DFT results

We ran r2SCAN on CrAs2F (No. 5) and found that its unit cell volume (Z = 4) is 292.5 Å³.
When Mg5Ag (P-6m2) is calculated with r2SCAN, the unit cell volume is 126.8 Å³ and the number of atoms in the cell is 6.
When Na2Ta2O3S3 (R3) is calculated with r2SCAN, the unit-cell volume (hexagonal axes) is 489.3 Å³, the number of formula units Z is 3 and the volume per atom is 16.31 Å³.
When GaAl4P3As2 (Imm2) is calculated with PBE, the unit cell volume (20 atoms) is 438.0 Å³ and the volume per atom is 21.90 Å³.
When MgCu2SiOTe3 (No. 8) is calculated with r2SCAN, the volume of the unit cell is 360.1 Å³ and the number of formula units Z is 2.
When CaBi (P63/mmc) is calculated with HSE06, the volume of the conventional unit cell (4 atoms) is 139.5 Å³ and the volume per atom is 34.88 Å³.
We ran r2SCAN on LiDy6S8 (No. 12) and found that its cell volume is 660.3 Å³ and its number of formula units Z is 2.
We ran PBE on BaSrO2 (No. 194) and found that its volume of the conventional unit cell is 155.9 Å³, its number of formula units Z is 2 and its volume per atom is 19.49 Å³.
When Cs2NaRuF6 (Fm-3m) is calculated with r2SCAN, the unit cell volume (40 atoms) is 670.4 Å³ and the volume per atom is 16.76 Å³.
When MgZnO2 (P3m1) is calculated with rSCAN, the unit cell volume is 47.08 Å³ and the number of atoms in the cell is 4.
We ran PBEsol on CuPt-ordered GaAlAs2 (R3m) and found that its cell volume (hexagonal axes, 12 atoms) is 273.8 Å³ and its volume per atom is 22.82 Å³.
We ran r2SCAN on BaGeS3 (P21/c) and found that its unit cell volume is 1108 Å³ and its number of atoms in the cell is 40.
When ordered In0.2Al0.8 (No. 139) is calculated with PBE, the unit-cell volume is 187.0 Å³ and the number of atoms in the cell is 10.
When Sb2OS2 (Cmc21) is calculated with WC (remark: doubtful: it relaxed to a cell whose proportions differ from the given one's by over 8%), the unit cell volume is 417.8 Å³ and the number of formula units Z is 4.
When MgCoNi3O8 (No. 166) is calculated with PET-OMAD-S (machine-learned potential), the unit cell volume (hexagonal axes) is 391.5 Å³ and the number of formula units Z is 3.
When La3Au2N (No. 63) is calculated with r2SCAN+rVV10, the unit-cell volume is 617.0 Å³, the number of atoms in the cell is 24 and the volume per atom is 25.71 Å³.
We ran SG4 on Hf2ZrO (No. 5) and found that its unit cell volume is 271.5 Å³ and its number of formula units Z is 4.
We ran r2SCAN on Zn4InScO7 (No. 194) and found that its unit cell volume is 322.6 Å³, its number of atoms in the cell is 26 and its volume per atom is 12.41 Å³.
We ran MS-B86bl on W2PtNi (No. 25) and found that its cell volume (4 atoms) is 56.58 Å³.
We ran r2SCAN on SrMg2AuZn (I4mm) and found that its volume of the conventional unit cell (10 atoms) is 237.8 Å³.
We ran r2SCAN+U on rubidium tetrafluoroferrate(III) (RbFeF4) (No. 127) and found that its unit cell volume is 185.4 Å³, its number of formula units Z is 2 and its volume per atom is 15.45 Å³.
We ran r2SCAN+D3(BJ) on WSeTe (No. 164) and found that its volume of the conventional unit cell is 137.6 Å³ and its number of atoms in the cell is 6.
When Sc2Ti2Ni8Al3Ga (No. 8) is calculated with r2SCAN, the conventional cell volume is 438.4 Å³ and the number of formula units Z is 2.
When WMoTaC3 (No. 174) is calculated with vdW-DF3-opt2, the unit-cell volume is 64.27 Å³ and the number of formula units Z is 1.